Formula  Space group  System  Method  Result  experiment
OH2I2  Cm  -  r2SCAN+D4  density 3.43 g cm⁻³; energy relative to competing phases 95 meV atom⁻¹  -
CsBiSbF7  #1  -  r²SCAN  density 5.07 g cm⁻³; energy relative to competing phases 35 meV atom⁻¹; E_coh 3.83 eV/atom  -
Cs2S (cesium sulfide)  #225  no spin  r2SCAN+rVV10  density 3.76 g cm⁻³; E_coh 2.81 eV/atom  Cs2S (Pnma): density = 4.19 g/cm³ (direct density measurement), cohesive energy = 191 kcal/mol, or 2.76 eV per atom (298 K)
Pb2SnS4  #55  -  r²SCAN  density 5.98 g cm⁻³; energy relative to competing phases 6 meV atom⁻¹; E_coh 3.53 eV/atom  -
KAg2BaTe4  #107  -  r2SCAN+rVV10  density 6.11 g cm⁻³; energy relative to competing phases -20 meV atom⁻¹; E_coh 3.30 eV/atom; D(E_F) 0.24 per eV per atom  -
V6FeIr  #200  -  r²SCAN  density 8.82 g cm⁻³; energy relative to competing phases 3 meV atom⁻¹; E_coh 5.30 eV/atom; D(E_F) 0.63 per eV per atom  -
NaLuO2  #123  -  r²SCAN  density 7.91 g cm⁻³; energy relative to competing phases 565 meV atom⁻¹; E_coh 5.24 eV/atom  -
KCuF6  #148  -  r²SCAN  density 3.36 g cm⁻³; energy relative to competing phases 43 meV atom⁻¹; E_coh 2.88 eV/atom  -
Si3H7O2(OH)  #1  -  r2SCAN+D4  density 1.35 g cm⁻³  -
CuGaF6  #14  -  PBE  density 4.17 g cm⁻³; E_coh 3.60 eV/atom  -
NbON  P3m1  -  r2SCAN+rVV10  density 5.24 g cm⁻³; energy relative to competing phases 356 meV atom⁻¹; E_coh 6.50 eV/atom  -
Na3PaSe4  #217  -  r2SCAN+rVV10  density 4.98 g cm⁻³; E_coh 4.14 eV/atom  -
V2P  Pnma  -  r²SCAN  density 5.86 g cm⁻³; energy relative to competing phases -9 meV atom⁻¹; E_coh 5.11 eV/atom; D(E_F) 0.64 per eV per atom  -
KNi4BeAs2  #123  -  PBEsol  density 5.75 g cm⁻³; D(E_F) 0.59 per eV per atom  -
2H delafossite YCuO2  -  -  r²SCAN  density 5.00 g cm⁻³; energy relative to competing phases 17 meV atom⁻¹; E_coh 6.02 eV/atom  -
Sr2MnGe2  Cmcm  -  r²SCAN  density 4.78 g cm⁻³; energy relative to competing phases 18 meV atom⁻¹; E_coh 3.53 eV/atom; D(E_F) 0.15 per eV per atom  -
In3PO4  #173  -  r2SCAN+rVV10  density 5.29 g cm⁻³; energy relative to competing phases 66 meV atom⁻¹; E_coh 4.53 eV/atom  -
Li2Fe2WO8  #1  -  r2SCAN+U  density 5.72 g cm⁻³; energy relative to competing phases 124 meV atom⁻¹  -
RbAg3Se2  #12  -  r²SCAN  density 6.24 g cm⁻³; energy relative to competing phases -15 meV atom⁻¹; E_coh 2.92 eV/atom  -
Rb3BF6  Fm-3m  -  PBE  density 3.88 g cm⁻³; energy relative to competing phases 335 meV atom⁻¹; E_coh 4.09 eV/atom  -
Y4MgS7  Cm  -  r²SCAN  density 3.79 g cm⁻³; energy relative to competing phases 25 meV atom⁻¹  -
GaCl (gallium monochloride)  #63  -  r2SCAN+rVV10  density 3.69 g cm⁻³; energy relative to competing phases 157 meV atom⁻¹; E_coh 2.96 eV/atom  -
NiO(OH) (nickel oxyhydroxide)  #43  -  r²SCAN  density 5.26 g cm⁻³; E_coh 4.23 eV/atom; D(E_F) 0.172 per eV per atom  NiO(OH) (β): density = 4.62 g/cm³ (powder, X-ray diffraction)
CsLiCdS2  I-4m2  -  r2SCAN+rVV10  density 4.17 g cm⁻³; energy relative to competing phases -39 meV atom⁻¹; E_coh 3.26 eV/atom  -
SrLaCuFeO5  #25  -  r2SCAN+U  density 6.10 g cm⁻³; energy relative to competing phases 38 meV atom⁻¹  -
Mn3Ni4Al  #229  -  r²SCAN  density 7.20 g cm⁻³; E_coh 4.36 eV/atom; D(E_F) 0.562 per eV per atom  -
Ti5S8  #12  -  PBE  density 3.48 g cm⁻³; energy relative to competing phases 0 meV atom⁻¹; E_coh 5.33 eV/atom; D(E_F) 0.52 per eV per atom  -
TaI3F6  P1  -  r2SCAN+rVV10  density 4.68 g cm⁻³; energy relative to competing phases 26 meV atom⁻¹; E_coh 4.08 eV/atom  -
Cd2HgSe3  #119  -  PBEsol  density 6.431 g cm⁻³; ⟨d_NN⟩ 2.642 Å; unit-cell edge length a 4.327 Å; unit-cell edge length c 18.27 Å; avg. NN distance at the Hg site (4 neighbors) 2.658 Å  -
RbGeBr3 (rubidium germanium bromide)  #198  -  r2SCAN+rVV10  density 3.45 g cm⁻³; energy relative to competing phases 49 meV atom⁻¹; E_coh 3.01 eV/atom  -
Ca2NiSi2  #12  no spin  r²SCAN  density 3.22 g cm⁻³; E_coh 4.18 eV/atom; D(E_F) 0.52 per eV per atom  -
LiSrF3  #62  -  r2SCAN+rVV10  density 4.41 g cm⁻³; energy relative to competing phases 20 meV atom⁻¹; E_coh 5.08 eV/atom  -